Simulation summary

| Crystal | Space group | Theory | Result |
|---|---|---|---|
| Sn<sub>3</sub>MoF<sub>9</sub> | No. 9 | r²SCAN+U | second-order elastic constant C<sub>44</sub> 3.0 GPa; second-order elastic constant C<sub>55</sub> 14.0 GPa; second-order elastic constant C<sub>66</sub> 14.2 GPa; second-order elastic constant C<sub>15</sub> 0.8 GPa; second-order elastic constant C<sub>25</sub> 3.2 GPa; second-order elastic constant C<sub>35</sub> 0.4 GPa |
| Ca<sub>2</sub>NiCuSn<sub>4</sub> | No. 38 | r²SCAN | second-order elastic constant C<sub>44</sub> 11.5 GPa; second-order elastic constant C<sub>55</sub> 36.9 GPa; second-order elastic constant C<sub>66</sub> 31.9 GPa |
| Ca<sub>2</sub>SiO<sub>4</sub> | No. 11 | r²SCAN | second-order elastic constant C<sub>44</sub> 25.0 GPa; second-order elastic constant C<sub>55</sub> 54.6 GPa; second-order elastic constant C<sub>66</sub> 18.6 GPa; second-order elastic constant C<sub>15</sub> -33.6 GPa; second-order elastic constant C<sub>25</sub> -0.1 GPa; second-order elastic constant C<sub>35</sub> -15.6 GPa |
| SrCa<sub>2</sub>LaS<sub>4</sub> | No. 10 | r²SCAN | second-order elastic constant C<sub>44</sub> 52.0 GPa; second-order elastic constant C<sub>55</sub> 50.1 GPa; second-order elastic constant C<sub>66</sub> 42.0 GPa; second-order elastic constant C<sub>15</sub> -14.0 GPa; second-order elastic constant C<sub>25</sub> 15.3 GPa; second-order elastic constant C<sub>35</sub> 0.5 GPa |
| Tm10S19 | P42/n | r²SCAN | second-order elastic constant C<sub>11</sub> 172 GPa; second-order elastic constant C<sub>12</sub> 53.6 GPa; second-order elastic constant C<sub>13</sub> 53.4 GPa; second-order elastic constant C<sub>33</sub> 189 GPa; second-order elastic constant C<sub>44</sub> 46.4 GPa; second-order elastic constant C<sub>66</sub> 58.4 GPa |
| Y6Si2SbSe3 | C2/m | r²SCAN+rVV10 | second-order elastic constant C<sub>46</sub> -9.3 GPa |
| FeO | No. 12 | r²SCAN+U | second-order elastic constant C<sub>11</sub> 313 GPa; second-order elastic constant C<sub>12</sub> 122 GPa; second-order elastic constant C<sub>13</sub> 142 GPa; second-order elastic constant C<sub>22</sub> 180 GPa; second-order elastic constant C<sub>23</sub> 150 GPa; second-order elastic constant C<sub>33</sub> 275 GPa |
| CaRhIrAl2 | P4/nmm | r²SCAN | second-order elastic constant C<sub>11</sub> 174 GPa; second-order elastic constant C<sub>12</sub> 80.2 GPa; second-order elastic constant C<sub>13</sub> 102 GPa; second-order elastic constant C<sub>33</sub> 170 GPa; second-order elastic constant C<sub>44</sub> 33.8 GPa; second-order elastic constant C<sub>66</sub> 47.4 GPa |
| CaVO2(PO4) | P21/c | r²SCAN | second-order elastic constant C<sub>44</sub> 58.4 GPa; second-order elastic constant C<sub>55</sub> 25.0 GPa; second-order elastic constant C<sub>66</sub> 46.9 GPa; second-order elastic constant C<sub>15</sub> 7.2 GPa; second-order elastic constant C<sub>25</sub> -13.1 GPa; second-order elastic constant C<sub>35</sub> 5.1 GPa |
| Ca<sub>3</sub>AgAl<sub>3</sub>Si<sub>2</sub> | No. 189 | r²SCAN | second-order elastic constant C<sub>11</sub> 127 GPa; second-order elastic constant C<sub>12</sub> 34.9 GPa; second-order elastic constant C<sub>13</sub> 33.6 GPa; second-order elastic constant C<sub>33</sub> 145 GPa; second-order elastic constant C<sub>44</sub> 65.4 GPa |
| BaMn<sub>2</sub>Sb<sub>2</sub> | No. 139 | r²SCAN+rVV10 | second-order elastic constant C<sub>11</sub> 86.4 GPa; second-order elastic constant C<sub>12</sub> 16.0 GPa; second-order elastic constant C<sub>13</sub> 29.8 GPa; second-order elastic constant C<sub>33</sub> 58.9 GPa; second-order elastic constant C<sub>44</sub> 20.3 GPa; second-order elastic constant C<sub>66</sub> 23.1 GPa |
| C<sub>11</sub>H<sub>11</sub>ClN<sub>2</sub>Sn | No. 2 | r²SCAN+rVV10 | second-order elastic constant C<sub>45</sub> -3.2 GPa; second-order elastic constant C<sub>46</sub> 1.8 GPa; second-order elastic constant C<sub>56</sub> -1.1 GPa |
| MnAsSe | No. 14 | r²SCAN | second-order elastic constant C<sub>46</sub> 0.4 GPa |
| Mg<sub>8</sub>PdGa<sub>2</sub> | No. 12 | r²SCAN | second-order elastic constant C<sub>11</sub> 89.6 GPa; second-order elastic constant C<sub>12</sub> 24.0 GPa; second-order elastic constant C<sub>13</sub> 28.1 GPa; second-order elastic constant C<sub>22</sub> 101 GPa; second-order elastic constant C<sub>23</sub> 36.8 GPa; second-order elastic constant C<sub>33</sub> 95.2 GPa |
| Er-211 (BaEr<sub>2</sub>CuO<sub>5</sub>) | - | r²SCAN | second-order elastic constant C<sub>11</sub> 257 GPa; second-order elastic constant C<sub>12</sub> 81.4 GPa; second-order elastic constant C<sub>13</sub> 99.9 GPa; second-order elastic constant C<sub>22</sub> 314 GPa; second-order elastic constant C<sub>23</sub> 71.2 GPa; second-order elastic constant C<sub>33</sub> 203 GPa |
| C<sub>9</sub>H<sub>14</sub>O<sub>4</sub>S | No. 2 | r²SCAN+rVV10 | second-order elastic constant C<sub>44</sub> 10.0 GPa; second-order elastic constant C<sub>55</sub> 7.5 GPa; second-order elastic constant C<sub>66</sub> 6.4 GPa; second-order elastic constant C<sub>14</sub> 2.0 GPa; second-order elastic constant C<sub>15</sub> -0.5 GPa; second-order elastic constant C<sub>16</sub> 1.5 GPa |
| Zn<sub>2</sub>PdF<sub>8</sub> | No. 12 | r²SCAN | second-order elastic constant C<sub>44</sub> 25.4 GPa; second-order elastic constant C<sub>55</sub> 14.1 GPa; second-order elastic constant C<sub>66</sub> 19.7 GPa; second-order elastic constant C<sub>15</sub> 10.3 GPa; second-order elastic constant C<sub>25</sub> -3.6 GPa; second-order elastic constant C<sub>35</sub> -1.5 GPa |
| Sr<sub>5</sub>W<sub>2</sub>N<sub>7</sub> | No. 2 | r²SCAN | second-order elastic constant C<sub>24</sub> -5.7 GPa; second-order elastic constant C<sub>25</sub> 11.4 GPa; second-order elastic constant C<sub>26</sub> -11.5 GPa; second-order elastic constant C<sub>34</sub> 6.0 GPa; second-order elastic constant C<sub>35</sub> 8.1 GPa; second-order elastic constant C<sub>36</sub> -1.0 GPa |
| LiEu<sub>2</sub>Ge<sub>3</sub> | No. 58 | r²SCAN | second-order elastic constant C<sub>44</sub> 26.8 GPa; second-order elastic constant C<sub>55</sub> 49.8 GPa; second-order elastic constant C<sub>66</sub> 24.7 GPa |
| Co(SO<sub>4</sub>)<sub>2</sub> | No. 1 | r²SCAN+U | second-order elastic constant C<sub>11</sub> 48.1 GPa; second-order elastic constant C<sub>12</sub> 18.1 GPa; second-order elastic constant C<sub>13</sub> 30.2 GPa; second-order elastic constant C<sub>22</sub> 44.5 GPa; second-order elastic constant C<sub>23</sub> 25.9 GPa; second-order elastic constant C<sub>33</sub> 54.4 GPa |
| C<sub>4</sub>H<sub>7</sub>ClN<sub>2</sub>Na<sub>2</sub>O<sub>4</sub>S | No. 74 | r²SCAN+rVV10 | second-order elastic constant C<sub>11</sub> 32.8 GPa; second-order elastic constant C<sub>12</sub> 8.6 GPa; second-order elastic constant C<sub>13</sub> 14.1 GPa; second-order elastic constant C<sub>22</sub> 75.6 GPa; second-order elastic constant C<sub>23</sub> 25.8 GPa; second-order elastic constant C<sub>33</sub> 61.6 GPa |
| Fe<sub>2</sub>CuAl<sub>2</sub> | No. 166 | r²SCAN | second-order elastic constant C<sub>11</sub> 280 GPa; second-order elastic constant C<sub>12</sub> 99.6 GPa; second-order elastic constant C<sub>13</sub> 64.1 GPa; second-order elastic constant C<sub>33</sub> 282 GPa; second-order elastic constant C<sub>44</sub> 60.5 GPa; second-order elastic constant C<sub>14</sub> -54.6 GPa |
| TiRuZn<sub>4</sub> | No. 216 | r²SCAN | second-order elastic constant C<sub>11</sub> 307 GPa; second-order elastic constant C<sub>12</sub> 85.1 GPa; second-order elastic constant C<sub>44</sub> 82.4 GPa |
| ZnVSi<sub>2</sub>O<sub>6</sub> | No. 15 | r²SCAN+U | second-order elastic constant C<sub>11</sub> 171 GPa; second-order elastic constant C<sub>12</sub> 79.0 GPa; second-order elastic constant C<sub>13</sub> 58.7 GPa; second-order elastic constant C<sub>22</sub> 149 GPa; second-order elastic constant C<sub>23</sub> 74.8 GPa; second-order elastic constant C<sub>33</sub> 303 GPa |
| C<sub>16</sub>H<sub>15</sub> | No. 2 | r²SCAN+rVV10 | second-order elastic constant C<sub>45</sub> 2.8 GPa; second-order elastic constant C<sub>46</sub> 1.4 GPa; second-order elastic constant C<sub>56</sub> -0.1 GPa |
| C<sub>7</sub>H<sub>15</sub>NO<sub>4</sub> | No. 4 | r²SCAN+rVV10 | second-order elastic constant C<sub>46</sub> -0.5 GPa |
| AgMnAs2O7 | C2 | r²SCAN+U | second-order elastic constant C<sub>46</sub> -17.2 GPa |
| inverse spinel CoGa<sub>2</sub>O<sub>4</sub> | No. 74 | r²SCAN+U | second-order elastic constant C<sub>44</sub> 108 GPa; second-order elastic constant C<sub>55</sub> 103 GPa; second-order elastic constant C<sub>66</sub> 61.6 GPa |
| MoMn2P12 | C2/c | r²SCAN | second-order elastic constant C<sub>11</sub> 291 GPa; second-order elastic constant C<sub>12</sub> 67.1 GPa; second-order elastic constant C<sub>13</sub> 79.7 GPa; second-order elastic constant C<sub>22</sub> 358 GPa; second-order elastic constant C<sub>23</sub> 43.5 GPa; second-order elastic constant C<sub>33</sub> 316 GPa |
| CaVO(AsO<sub>4</sub>) | No. 4 | r²SCAN | second-order elastic constant C<sub>44</sub> 61.0 GPa; second-order elastic constant C<sub>55</sub> 49.6 GPa; second-order elastic constant C<sub>66</sub> 54.7 GPa; second-order elastic constant C<sub>15</sub> -0.5 GPa; second-order elastic constant C<sub>25</sub> -0.4 GPa; second-order elastic constant C<sub>35</sub> -1.2 GPa |
| KEu(SO<sub>4</sub>)<sub>2</sub>·H<sub>2</sub>O | No. 14 | r²SCAN | second-order elastic constant C<sub>46</sub> 3.6 GPa |
| CoPtTe<sub>4</sub> | No. 10 | r²SCAN+rVV10 | second-order elastic constant C<sub>44</sub> 47.7 GPa; second-order elastic constant C<sub>55</sub> 23.7 GPa; second-order elastic constant C<sub>66</sub> 24.4 GPa; second-order elastic constant C<sub>15</sub> 0.0 GPa; second-order elastic constant C<sub>25</sub> -10.1 GPa; second-order elastic constant C<sub>35</sub> 9.8 GPa |